First-principles data

- Mn₂YCaO₆ in Pmc2₁: r²SCAN+U electrons per atom (filled shells, Y 4d) 1.1, band centre from the Fermi level (filled shells, Y 4d) -4.35 eV, electrons per atom (filled shells, Mn 3d) 4.9, band centre from the Fermi level (filled shells, Mn 3d) -4.68 eV, electrons per atom (filled shells, O 2p) 5.1, band centre from the Fermi level (filled shells, O 2p) -3.81 eV
- ThRuAsN in P4/nmm: r2SCAN electrons per atom (filled shells, As 4s) 1.6, band centre from the Fermi level (filled shells, As 4s) -11.59 eV, electrons per atom (filled shells, As 4p) 3.4, band centre from the Fermi level (filled shells, As 4p) -3.91 eV, electrons per atom (filled shells, N 2p) 3.8, band centre from the Fermi level (filled shells, N 2p) -2.63 eV
- Rb₃IBrF in C2/m: r²SCAN+rVV10 electrons per atom (filled shells, F 2p) 5.9, band centre from the valence band top (filled shells, F 2p) -1.00 eV
- V₂O₂H₂BrCl in P3m1: r²SCAN+U+rVV10 electrons per atom (filled shells, Br 4p) 5.5, band centre from the valence band top (filled shells, Br 4p) -3.92 eV, electrons per atom (filled shells, Cl 3p) 5.5, band centre from the valence band top (filled shells, Cl 3p) -4.67 eV